{"formula": "FePt2Cu", "sg": "#47", "xc": "r2SCAN", "avg. Bader vol. (Fe) [Å³]": 9.7, "avg. Bader vol. (Pt) [Å³]": 17.4, "avg. Bader vol. (Cu) [Å³]": 10.2}
{"formula": "PdPt2Zn8", "sg": "#71", "xc": "r2SCAN", "avg. Bader vol. (Pd) [Å³]": 17.8, "avg. Bader vol. (Pt) [Å³]": 20.8, "avg. Bader vol. (Zn) [Å³]": 12.6}
{"formula": "TlBa2NpO6", "sg": "#12", "xc": "r2SCAN", "avg. Bader vol. (Tl) [Å³]": 26.3, "avg. Bader vol. (Ba) [Å³]": 25.6, "avg. Bader vol. (Np) [Å³]": 13.1, "avg. Bader vol. (O) [Å³]": 15.5}
{"formula": "ordered CoSb0.5As0.5", "sg": "#51", "xc": "r2SCAN", "avg. Bader vol. (Co) [Å³]": 11.7, "avg. Bader vol. (Sb) [Å³]": 19.4, "avg. Bader vol. (As) [Å³]": 18.6}
{"formula": "Ba2Ni5Ge4", "sg": "#12", "xc": "r2SCAN", "avg. Bader vol. (Ba) [Å³]": 27.5, "avg. Bader vol. (Ni) [Å³]": 14.2, "avg. Bader vol. (Ge) [Å³]": 21.1}
{"formula": "SrZrPt2Zn2", "sg": "#164", "xc": "r2SCAN", "avg. Bader vol. (Sr) [Å³]": 20.1, "avg. Bader vol. (Zr) [Å³]": 13.8, "avg. Bader vol. (Pt) [Å³]": 28.5, "avg. Bader vol. (Zn) [Å³]": 16.7}
{"formula": "CsRbNpS3", "sg": "#15", "xc": "r2SCAN+rVV10", "avg. Bader vol. (Cs) [Å³]": 43.1, "avg. Bader vol. (Rb) [Å³]": 29.3, "avg. Bader vol. (Np) [Å³]": 22.4, "avg. Bader vol. (S) [Å³]": 39.0}
{"formula": "PrCo8P5", "sg": "Pmmn", "xc": "r2SCAN", "avg. Bader vol. (Pr) [Å³]": 18.4, "avg. Bader vol. (Co) [Å³]": 10.2, "avg. Bader vol. (P) [Å³]": 14.0}